Simulation summary

C₄H₇KO₆ in Cc
functional: r2SCAN+rVV10
avg. Bader vol. (K): 19.1 Å^3
avg. Bader vol. (H): 3.4 Å^3
avg. Bader vol. (C): 6.1 Å^3
avg. Bader vol. (O): 16.7 Å^3

Hf2N in P-3m1, (10-10) surface, 13.9 Å film
functional: v2-sregTM
vacuum work function: 3.68 eV

SrCaCuSi₃ in Fmmm
functional: r2SCAN meta-GGA
interband part of Im ε(ω) at a photon energy of 0.5 eV: 15
interband part of Im ε(ω) at a photon energy of 0.75 eV: 20
interband part of Im ε(ω) at a photon energy of 1 eV: 13
interband part of Im ε(ω) at a photon energy of 1.25 eV: 8.9
interband part of Im ε(ω) at a photon energy of 1.5 eV: 9.1
interband part of Im ε(ω) at a photon energy of 2 eV: 12

C₁₂H₂₀S₆ in I4₁/a
functional: r2SCAN+rVV10
electron effective mass in the ab plane: 3.2 m_e
me*[001]: 13 m_e

Ba₂SnS₅ in P2₁/c
functional: r2SCAN+rVV10 shifted to the HSE06 gap
refractive index at 589 nm for light polarized along c: 2.38
refractive index along the b axis at 589 nm: 2.41
refractive index along a* (λ = 589 nm): 2.51

Ti₃VMo₂Ru₂N₄ in C2
functional: DFT (PBEsol)
remark: doubtful: it relaxed to a cell whose proportions differ from the given one's by over 8%
DOS within ~0.4 eV of EF: 0.636 states/eV per atom
Voigt–Reuss–Hill shear modulus: 114.2 GPa
VRH Young's modulus: 294.4 GPa
maximum zone-centre phonon frequency ω_max of the modelled cell: 685.6 cm⁻¹
ΔH_mix relative to Ti₂MoRuN₂ (Imm2) and V₂MoRuN₂ (Imm2): 5.032 meV/atom
Poisson's ratio (Voigt–Reuss–Hill average): 0.290

Y₂Pd₃Ga₉ in C2/c
functional: r2SCAN meta-GGA
mean Bader effective charge QB of Y: 1.59 e
mean Bader effective charge QB of Pd: -0.93 e
mean Bader effective charge QB of Ga: -0.04 e

TlAlPAs in I4₁md
functional: DFT (PBEsol)
formation energy per atom: 0.02 eV per atom